Within HISS+SOC, the Zr-Ru-In compound Zr₂Ru₃In [P4/mmm] is found to have a DOS near EF (about ±0.2 eV) of 0.322 states/eV per atom.